SnBrF3 (P4/mbm, no. 127) by r2SCAN+rVV10 -> total magnetic moment 0.00 μB/formula unit
Y3S4 (Pm-3m) by r²SCAN -> total spin moment 0.00 μB per formula unit